{"formula": "CaSn3S4", "sg": "Pm", "xc": "r²SCAN+rVV10 and r²SCAN", "largest longitudinal e [C/m²]": 0.98, "largest longitudinal d [pC/N]": 32.5, "largest shear d [pC/N]": 69.5, "size of hydrostatic d [pC/N]": 5.2, "largest longitudinal g [mV m/N]": 108, "largest thickness coupling k2 [%]": 5.3}
{"formula": "Cu2ZnSiTe2S2", "sg": "C2, #5", "xc": "r2SCAN", "largest longitudinal e [C/m²]": 0.08, "largest longitudinal d [pC/N]": 0.8, "largest shear d [pC/N]": 1.6, "size of hydrostatic d [pC/N]": 0.8, "largest longitudinal g [mV m/N]": 8.0, "largest thickness coupling k2 [%]": 0.1}
{"formula": "Ba2ScAlTe5", "sg": "Cmc21", "xc": "r²SCAN+rVV10 and r²SCAN", "largest longitudinal e [C/m²]": 0.14, "size of hydrostatic d [pC/N]": 4.2, "largest thickness coupling k2 [%]": 0.3, "largest clamped film e31f [C/m²]": 0.44, "largest harvesting figure [GPa]": 1.5}
{"formula": "Bi2MgTiO6", "sg": "P1", "xc": "r2SCAN", "largest longitudinal e [C/m²]": 3.61, "largest longitudinal d [pC/N]": 62.4, "largest shear d [pC/N]": 96.2, "size of hydrostatic d [pC/N]": 38.2, "largest longitudinal g [mV m/N]": 271, "largest thickness coupling k2 [%]": 38.2}